orthorhombic HfZrRh (space group Cmcm) by r²SCAN → size of the Zr NMR quadrupolar coupling CQ 15.0 MHz, highest ν_NQR(Zr) 4.48 MHz, main component Vzz of the EFG tensor at Rh -2.18 ×10²¹ V/m², ηQ(Rh) 0.03
triclinic KCu2HfBr8 (space group P-1) by r²SCAN+U+rVV10 → size of the Cu NMR quadrupolar coupling CQ 32.1 MHz, highest ν_NQR(Cu) 17.2 MHz, main component Vzz of the EFG tensor at Hf -16.7 ×10²¹ V/m², ηQ(Hf) 0.39, size of the Hf NMR quadrupolar coupling CQ 1360 MHz, highest ν_NQR(Hf) 287 MHz
orthorhombic BaCaMnSe3 (space group Cmcm) by r²SCAN+rVV10 → size of the Ca NMR quadrupolar coupling CQ 0.372 MHz, highest ν_NQR(Ca) 0.079 MHz, main component Vzz of the EFG tensor at Mn -2.62 ×10²¹ V/m², ηQ(Mn) 0.42, size of the Mn NMR quadrupolar coupling CQ 20.9 MHz, highest ν_NQR(Mn) 6.07 MHz
tetragonal Ti2NbP2 (space group P4/mbm) by r²SCAN → size of the Nb NMR quadrupolar coupling CQ 32.8 MHz, highest ν_NQR(Nb) 5.47 MHz, main component Vzz of the EFG tensor at P 4.02 ×10²¹ V/m², ηQ(P) 0.42
tetragonal Sr2Pt4Zn3Sb (space group P-4m2) by r²SCAN → size of the Sb NMR quadrupolar coupling CQ 59.2 MHz, highest ν_NQR(Sb) 17.8 MHz
monoclinic SrCaYRuO6 (space group Pc) by r²SCAN → size of the Ru NMR quadrupolar coupling CQ 9.10 MHz, highest ν_NQR(Ru) 2.43 MHz
monoclinic La2Ir2Ge (space group C2/c) by r²SCAN → size of the Ge NMR quadrupolar coupling CQ 12.8 MHz, highest ν_NQR(Ge) 2.13 MHz
rhombohedral Rb3La3NpSe8 (space group R-3m) by r²SCAN+rVV10 → size of the La NMR quadrupolar coupling CQ 29.4 MHz, highest ν_NQR(La) 6.24 MHz
tetragonal Mg(BC4N4)2·2H2O (space group I-42d) by r²SCAN+rVV10 → size of the B NMR quadrupolar coupling CQ 0.146 MHz, highest ν_NQR(B) 0.081 MHz, main component Vzz of the EFG tensor at O -13.8 ×10²¹ V/m², ηQ(O) 0.71, size of the O NMR quadrupolar coupling CQ 8.51 MHz, highest ν_NQR(O) 2.36 MHz
tetragonal CaCu4Ga8 (space group I4/mmm) by r²SCAN → size of the Cu NMR quadrupolar coupling CQ 9.13 MHz, highest ν_NQR(Cu) 4.63 MHz
trigonal magnesium hexafluorogermanate (space group P312) by r²SCAN → size of the Ge NMR quadrupolar coupling CQ 4.58 MHz, highest ν_NQR(Ge) 0.764 MHz, main component Vzz of the EFG tensor at F 15.1 ×10²¹ V/m², ηQ(F) 0.16
K2ZnCr4O14·2H2O (space group P-1) by r²SCAN → size of the Zn NMR quadrupolar coupling CQ 5.73 MHz, highest ν_NQR(Zn) 1.70 MHz
cubic Mg4B6O13 (space group I-43m) by r²SCAN → size of the B NMR quadrupolar coupling CQ 0.144 MHz, highest ν_NQR(B) 0.072 MHz
trigonal Rb3KZn2F9 (space group P-3m1) by r²SCAN → size of the Zn NMR quadrupolar coupling CQ 3.28 MHz, highest ν_NQR(Zn) 0.985 MHz
Tl2ScSbTe4 (space group P2/m) by r²SCAN+rVV10 → size of the Sb NMR quadrupolar coupling CQ 36.7 MHz, highest ν_NQR(Sb) 10.2 MHz
monoclinic CsTi(C2O4)2·5H2O (space group P21/m) by r²SCAN+U+rVV10 → size of the Ti NMR quadrupolar coupling CQ 48.2 MHz, highest ν_NQR(Ti) 10.3 MHz